MnOs3 (#47)
functional: r²SCAN
calculated bandgap: 0.00 eV

Ga7P2Bi2Sb3 (#160)
functional: r²SCAN
calculated bandgap: 0.00 eV

C10H22Cl4Se2Sn (#15)
functional: r2SCAN+rVV10
calculated bandgap: 3.23 eV

SiNCl (#29)
functional: HSE06
calculated bandgap: 6.97 eV

YSc5Rh4 (#123)
functional: r²SCAN
calculated bandgap: 0.00 eV

GaOF (#59)
functional: r2SCAN+rVV10
calculated bandgap: 3.90 eV

CaGeO3 perovskite (#62), +0.5% uniaxial strain along [001]
functional: r²SCAN
calculated bandgap: 2.86 eV

elpasolite Cs2KScCl6 (#225)
functional: HSE06
calculated bandgap: 5.70 eV

Ga2BP3 (#156), +1.2% uniaxial strain along [0001]
functional: TASK
calculated bandgap: 1.43 eV

AgCuIrF6 (#102)
functional: HSE06
calculated bandgap: 1.26 eV

CaZn3V4O12 (#2)
functional: r2SCAN+U
calculated bandgap: 0.69 eV

Se (C2/m)
functional: rVV10
calculated bandgap: 0.00 eV
measured: Se (hexagonal (grey, metallic), P3121): band gap 1.79 eV (300 K)

NiTcO3 (R-3)
functional: r2SCAN+U
calculated bandgap: 1.82 eV

MoS2 (#187)
functional: r2SCANh
calculated bandgap: 1.80 eV

MgCdSe2 (#156), on the lattice of MgZnSe2
functional: LDA
calculated bandgap: 1.51 eV

Fe3CrV2(PO4)6 (P1)
functional: HSE06
calculated bandgap: 3.10 eV

Ca11SnSb9 (Iba2)
functional: HSE06
calculated bandgap: 0.00 eV

Pd2InGa (P4/mmm), (110) surface, 8.7 Å film
functional: HSE06
calculated bandgap: 0.00 eV

Ti3Sn (#221), +1% uniaxial strain along [111]
functional: HSE06
calculated bandgap: 0.00 eV

Ba3Bi0.5Sb0.5N (P63/mmc), random alloy
functional: HSE06
calculated bandgap: 1.42 eV

LuAlO3 (#160)
functional: PBEsol
calculated bandgap: 3.81 eV

Ba2Pt6AlAs (#166)
functional: r²SCAN
calculated bandgap: 0.00 eV

AgAl (Pmma)
functional: HSEsol+SOC
calculated bandgap: 0.00 eV

Cu2MoO4 (#148)
functional: r2SCAN+U
calculated bandgap: 2.06 eV